First-principles data

[DFT-r2SCAN] Cu-Au compound Cu4Au5 (I4/mmm, No. 139): convex hull distance ΔE_hull = 21 meV/atom, cohesion energy = 3.66 eV per atom, Fermi-level density of states = 0.28 per eV per atom, γ_bare = 5.85 mJ/(mol K²), volumetric mass density = 15.26 g/cm3, formation energy E_f calculated with spin–orbit coupling (SOC) = -0.044 eV per atom
[DFT-r2SCAN] Mg2HfZr2 (I4/mmm): convex hull distance ΔE_hull = 0.0 meV/atom, cohesion energy = 4.26 eV per atom, Fermi-level density of states = 0.69 per eV per atom, γ_bare = 8.20 mJ/(mol K²), volumetric mass density = 5.99 g/cm3, formation energy E_f calculated with spin–orbit coupling (SOC) = -0.025 eV per atom
[DFT-r2SCAN] Ti-V-Al compound TiVAl2 (P4/mmm, No. 123): convex hull distance ΔE_hull = 17 meV/atom, cohesion energy = 4.52 eV per atom, Fermi-level density of states = 0.46 per eV per atom, γ_bare = 4.32 mJ/(mol K²), volumetric mass density = 4.13 g/cm3
[DFT-r2SCAN] La-Rh-Ga-Sn compound La2Rh5Ga2Sn (P4/mbm, No. 127): convex hull distance ΔE_hull = 52 meV/atom, cohesion energy = 5.19 eV per atom, Fermi-level density of states = 0.29 per eV per atom, γ_bare = 6.9 mJ/(mol K²), volumetric mass density = 9.64 g/cm3, formation energy E_f calculated with spin–orbit coupling (SOC) = -0.789 eV per atom
[DFT-r2SCAN] Nb-Zn-Ga compound Nb2Zn3Ga3 (Pmmm, No. 47): convex hull distance ΔE_hull = 31 meV/atom, cohesion energy = 3.52 eV per atom, Fermi-level density of states = 0.30 per eV per atom, γ_bare = 5.76 mJ/(mol K²), volumetric mass density = 8.12 g/cm3
[DFT-r2SCAN] CuGePS (R3m, No. 160): convex hull distance ΔE_hull = 0.0 meV/atom, cohesion energy = 3.82 eV per atom, Fermi-level density of states = 0.02 per eV per atom, γ_bare = 0.20 mJ/(mol K²), volumetric mass density = 4.42 g/cm3
[r²SCAN+U] silver iron fluoride Ag2FeF8 (P-3m1, No. 164): convex hull distance ΔE_hull = 147 meV/atom, Fermi-level density of states = 0.14 per eV per atom, γ_bare = 3.6 mJ/(mol K²), volumetric mass density = 4.71 g/cm3
[DFT-r2SCAN] Rh-Zn compound Rh5Zn (Cmmm, No. 65): convex hull distance ΔE_hull = 59 meV/atom, cohesion energy = 4.86 eV per atom, Fermi-level density of states = 1.23 per eV per atom, γ_bare = 17.40 mJ/(mol K²), volumetric mass density = 11.71 g/cm3
[DFT-r2SCAN] TiPtCu (Cmcm): convex hull distance ΔE_hull = 71 meV/atom, cohesion energy = 5.36 eV per atom, Fermi-level density of states = 0.61 per eV per atom, γ_bare = 4.35 mJ/(mol K²), volumetric mass density = 11.98 g/cm3, formation energy E_f calculated with spin–orbit coupling (SOC) = -0.608 eV per atom
[DFT-r2SCAN] yttrium cobalt silicide YCo4Si (P-6m2, No. 187): convex hull distance ΔE_hull = 84 meV/atom, cohesion energy = 4.90 eV per atom, Fermi-level density of states = 0.58 per eV per atom, γ_bare = 8.22 mJ/(mol K²), volumetric mass density = 7.08 g/cm3
[DFT-r2SCAN] hafnium antimonide Hf2Sb (I4/mmm, No. 139): convex hull distance ΔE_hull = 68 meV/atom, cohesion energy = 5.55 eV per atom, Fermi-level density of states = 0.49 per eV per atom, γ_bare = 3.48 mJ/(mol K²), volumetric mass density = 12.23 g/cm3, formation energy E_f calculated with spin–orbit coupling (SOC) = -0.459 eV per atom
[DFT-r2SCAN] Ca-Au-Ga-Al compound Ca2AuGa3Al4 (P-4m2, No. 115): convex hull distance ΔE_hull = 56 meV/atom, cohesion energy = 3.50 eV per atom, Fermi-level density of states = 0.21 per eV per atom, γ_bare = 5.0 mJ/(mol K²), volumetric mass density = 4.97 g/cm3, formation energy E_f calculated with spin–orbit coupling (SOC) = -0.462 eV per atom
[DFT-r2SCAN] Y8CAs3Se4 (R-3m): convex hull distance ΔE_hull = 24 meV/atom, cohesion energy = 5.53 eV per atom, Fermi-level density of states = 0.32 per eV per atom, γ_bare = 12.2 mJ/(mol K²), volumetric mass density = 5.61 g/cm3
[DFT-r2SCAN] Nb-W compound NbW3 (P4/mmm, No. 123): convex hull distance ΔE_hull = 10 meV/atom, cohesion energy = 7.64 eV per atom, Fermi-level density of states = 0.37 per eV per atom, γ_bare = 3.52 mJ/(mol K²), volumetric mass density = 16.39 g/cm3, formation energy E_f calculated with spin–orbit coupling (SOC) = -0.044 eV per atom
[DFT-r2SCAN] V-Mo-Ru compound V2MoRu3 (P4/mmm, No. 123): convex hull distance ΔE_hull = 77 meV/atom, cohesion energy = 5.82 eV per atom, Fermi-level density of states = 0.86 per eV per atom, γ_bare = 12.24 mJ/(mol K²), volumetric mass density = 10.03 g/cm3
[DFT-r2SCAN] Mg-Ir-Ag compound Mg6IrAg5 (Immm, No. 71): convex hull distance ΔE_hull = 5 meV/atom, cohesion energy = 2.88 eV per atom, Fermi-level density of states = 0.31 per eV per atom, γ_bare = 8.8 mJ/(mol K²), volumetric mass density = 6.98 g/cm3, formation energy E_f calculated with spin–orbit coupling (SOC) = -0.234 eV per atom
[DFT-r2SCAN] Pd-Pt-Zn compound PdPt14Zn (Amm2, No. 38): convex hull distance ΔE_hull = 37 meV/atom, cohesion energy = 5.39 eV per atom, Fermi-level density of states = 1.54 per eV per atom, γ_bare = 57.9 mJ/(mol K²), volumetric mass density = 19.84 g/cm3, formation energy E_f calculated with spin–orbit coupling (SOC) = -0.074 eV per atom
[r²SCAN+rVV10] lanthanum bismuth sulfide LaBiS (I4/mmm, No. 139): convex hull distance ΔE_hull = 9 meV/atom, cohesion energy = 5.01 eV per atom, Fermi-level density of states = 0.09 per eV per atom, γ_bare = 0.63 mJ/(mol K²), volumetric mass density = 7.57 g/cm3, formation energy E_f calculated with spin–orbit coupling (SOC) = -1.719 eV per atom
[DFT-r2SCAN] Ag-In-Ga compound Ag4InGa (C2/m, No. 12): convex hull distance ΔE_hull = 72 meV/atom, cohesion energy = 2.75 eV per atom, Fermi-level density of states = 0.29 per eV per atom, γ_bare = 4.14 mJ/(mol K²), volumetric mass density = 9.15 g/cm3
[DFT-r2SCAN] La-Ni-Zn compound LaNiZn (C2/m, No. 12): convex hull distance ΔE_hull = 0.0 meV/atom, cohesion energy = 3.73 eV per atom, Fermi-level density of states = 0.64 per eV per atom, γ_bare = 4.53 mJ/(mol K²), volumetric mass density = 7.15 g/cm3
[DFT-r2SCAN] Fe-Ni-Rh compound Fe3Ni3Rh2 (Pmmm, No. 47): convex hull distance ΔE_hull = 77 meV/atom, cohesion energy = 4.96 eV per atom, Fermi-level density of states = 0.65 per eV per atom, γ_bare = 12.24 mJ/(mol K²), volumetric mass density = 9.42 g/cm3
[DFT-r2SCAN] As2C2Nb3V (P3m1, No. 156): convex hull distance ΔE_hull = 36 meV/atom, cohesion energy = 6.32 eV per atom, Fermi-level density of states = 0.40 per eV per atom, γ_bare = 7.52 mJ/(mol K²), volumetric mass density = 7.61 g/cm3
[DFT-r2SCAN] Ta3Si (Pnma): convex hull distance ΔE_hull = 96 meV/atom, cohesion energy = 7.52 eV per atom, Fermi-level density of states = 0.37 per eV per atom, γ_bare = 3.48 mJ/(mol K²), volumetric mass density = 14.07 g/cm3, formation energy E_f calculated with spin–orbit coupling (SOC) = -0.400 eV per atom; vs observed: Ta3Si (P42/n): formation enthalpy = -154 kJ/mol (298 K); Ta3Si (PTi3 type, P42/n): density = 14.11 g/cm³
[DFT-r2SCAN] Y5Ga2 (C2/c): convex hull distance ΔE_hull = 24 meV/atom, cohesion energy = 4.20 eV per atom, Fermi-level density of states = 0.44 per eV per atom, γ_bare = 7.21 mJ/(mol K²), volumetric mass density = 4.86 g/cm3
[DFT-r2SCAN] Pd-Pt-Zn compound PdPtZn (Pm, No. 6): convex hull distance ΔE_hull = 8 meV/atom, cohesion energy = 4.21 eV per atom, Fermi-level density of states = 0.39 per eV per atom, γ_bare = 2.79 mJ/(mol K²), volumetric mass density = 14.09 g/cm3, formation energy E_f calculated with spin–orbit coupling (SOC) = -0.446 eV per atom
[DFT-r2SCAN] ZrNbMo (Imma): convex hull distance ΔE_hull = 16 meV/atom, cohesion energy = 5.99 eV per atom, Fermi-level density of states = 0.92 per eV per atom, γ_bare = 6.48 mJ/(mol K²), volumetric mass density = 8.09 g/cm3
[DFT-r2SCAN] MnP-type FeP (Pnma, No. 62): convex hull distance ΔE_hull = 0.0 meV/atom, cohesion energy = 4.47 eV per atom, Fermi-level density of states = 0.10 per eV per atom, γ_bare = 0.48 mJ/(mol K²), volumetric mass density = 6.36 g/cm3; vs observed: density = 6.07 g/cm³ (orthorhombic)
[DFT-r2SCAN] Nb-Ni-Rh compound NbNi2Rh (P4/mmm, No. 123): convex hull distance ΔE_hull = 10 meV/atom, cohesion energy = 5.67 eV per atom, Fermi-level density of states = 0.21 per eV per atom, γ_bare = 1.96 mJ/(mol K²), volumetric mass density = 10.07 g/cm3
[DFT-r2SCAN] C2HfS2Ti3 (P3m1, No. 156): convex hull distance ΔE_hull = 15 meV/atom, cohesion energy = 6.62 eV per atom, Fermi-level density of states = 0.20 per eV per atom, γ_bare = 3.84 mJ/(mol K²), volumetric mass density = 6.51 g/cm3, formation energy E_f calculated with spin–orbit coupling (SOC) = -1.427 eV per atom
[DFT-r2SCAN] niobium sulfide NbS (I41md, No. 109): convex hull distance ΔE_hull = 71 meV/atom, cohesion energy = 5.77 eV per atom, Fermi-level density of states = 0.52 per eV per atom, γ_bare = 2.48 mJ/(mol K²), volumetric mass density = 6.64 g/cm3
[DFT-r2SCAN] Ti-Mo-Zn compound Ti5MoZn2 (I4/mmm, No. 139): convex hull distance ΔE_hull = 35 meV/atom, cohesion energy = 4.14 eV per atom, Fermi-level density of states = 0.88 per eV per atom, γ_bare = 16.56 mJ/(mol K²), volumetric mass density = 6.04 g/cm3
[DFT-r2SCAN] titanium iron cobalt silicide TiFeCoSi (F-43m, No. 216): convex hull distance ΔE_hull = 37 meV/atom, cohesion energy = 5.25 eV per atom, Fermi-level density of states = 0.26 per eV per atom, γ_bare = 2.48 mJ/(mol K²), volumetric mass density = 6.83 g/cm3